* InScY₆ (P4/mmm): r²SCAN modulus of elasticity in shear 26.8 GPa, elastic modulus 67.2 GPa, Poisson's ratio σ 0.26, mass density 4.77 g/cc, bulk modulus 45.9 GPa, universal anisotropy factor AU 0.56
* InCu₅Ba (I4̄m2): r²SCAN modulus of elasticity in shear 19.7 GPa, elastic modulus 54.2 GPa, Poisson's ratio σ 0.38, mass density 7.84 g/cc, bulk modulus 74.2 GPa, universal anisotropy factor AU 2.2
* gallium phosphate (I4̄): r2SCAN+rVV10 modulus of elasticity in shear 19 GPa, elastic modulus 47 GPa
* Mn₄TbSi₂ (Cmmm): r²SCAN modulus of elasticity in shear 80 GPa, elastic modulus 189 GPa